Task: estimate the LDA result for Cu5Ge in R32, No. 155.
Answer: volume of the conventional unit cell (hexagonal axes) 207.7 Å³ and number of atoms in the cell 18

Q: What does PBE+rVV10L give for HfWO4 in P4/mmm, No. 123?
A: The volume of the conventional unit cell is 62.15 Å³ and the number of atoms in the cell is 6.

Task: estimate the SevenNet-l3i5 (machine-learned potential) result for LaY4Al2 in R-3m, No. 166.
Answer: volume of the conventional unit cell (hexagonal axes) 592.0 Å³ and number of formula units Z 3

Q: What does GGA-PBEsol give for Pt2VNiGe2 in P-4m2?
A: The volume of the conventional unit cell (Z = 1) is 87.45 Å³.

Task: estimate the MACE-MPA-0+D3(BJ) (machine-learned potential) result for Sn2S3Se in Pm, No. 6.
Answer: volume of the conventional unit cell 138.2 Å³, number of formula units Z 1 and volume per atom 23.03 Å³

Q: What does GGA-PBE give for elpasolite Cs2NaLaI6?
A: The volume of the conventional unit cell (Z = 4) is 2020 Å³.

Q: What does GGA-PBE give for YScInN3 in Cmcm, No. 63?
A: The volume of the conventional unit cell is 316.6 Å³ and the number of atoms in the cell is 24.

Task: estimate the r²SCAN+rVV10 result for Cs4GeTe6 in P21/c.
Answer: volume of the conventional unit cell (Z = 4) 1906 Å³

Task: estimate the r²SCAN result for In2Ga4AlP7 in R3m, No. 160.
Answer: volume of the conventional unit cell (hexagonal axes, 42 atoms) 915.3 Å³ and volume per atom 21.79 Å³

Q: What does r²SCAN+SOC give for HfZr3Zn2 in P4mm?
A: The volume of the conventional unit cell is 121.0 Å³, the number of atoms in the cell is 6 and the volume per atom is 20.17 Å³.

Q: What does HSE give for YFe2GeSi in I4mm, No. 107 (remark: doubtful: the run may have ended in a false, metastable or unconverged electronic or spin state)?
A: The volume of the conventional unit cell (10 atoms) is 156.9 Å³.

Q: What does r²SCAN give for CaAu6In in Amm2, No. 38?
A: The volume of the conventional unit cell is 308.6 Å³ and the number of atoms in the cell is 16.

Q: What does r²SCAN give for CeCoGeH in P4/nmm, No. 129?
A: The volume of the conventional unit cell (Z = 2) is 117.0 Å³.

Q: What does r²SCAN give for Ta2NbMn9 in P1?
A: The volume of the conventional unit cell is 168.8 Å³ and the number of atoms in the cell is 12.

Q: What does r²SCAN give for FePd2Al4 in R-3m, No. 166?
A: The volume of the conventional unit cell (hexagonal axes, 21 atoms) is 311.4 Å³.

Q: What does r²SCAN give for CaFeCoB6 in Imm2, No. 44?
A: The volume of the conventional unit cell (Z = 2) is 159.3 Å³.

Task: estimate the r²SCAN result for BaTiO3 in P-3m1.
Answer: volume of the conventional unit cell (Z = 5) 333.2 Å³

Task: estimate the GGA-PBEsol result for MgGaAl in Imma, No. 74.
Answer: volume of the conventional unit cell (12 atoms) 219.5 Å³

Task: estimate the r²SCAN result for K3ErSb2O6 in P-3m1, No. 164.
Answer: volume of the conventional unit cell (Z = 1) 221.6 Å³ and volume per atom 18.47 Å³

Task: estimate the r²SCAN result for TaNbSi2N6 in Pbcn, No. 60.
Answer: volume of the conventional unit cell 463.6 Å³ and number of atoms in the cell 40

Task: estimate the r²SCAN+rVV10 result for Pb2SiSe4 in P21/c, No. 14.
Answer: volume of the conventional unit cell 796.0 Å³ and number of formula units Z 4

Q: What does HSE give for CaTiGe2O7 in C2, No. 5?
A: The volume of the conventional unit cell is 272.7 Å³, the number of formula units Z is 2 and the volume per atom is 12.39 Å³.

Task: estimate the r²SCAN+rVV10 result for InAlO3 in R3m, No. 160.
Answer: volume of the conventional unit cell (hexagonal axes) 162.4 Å³ and number of formula units Z 3

Q: What does GGA-PBE give for CaSnO2 in P4mm, No. 99?
A: The volume of the conventional unit cell is 74.99 Å³, the number of atoms in the cell is 4 and the volume per atom is 18.75 Å³.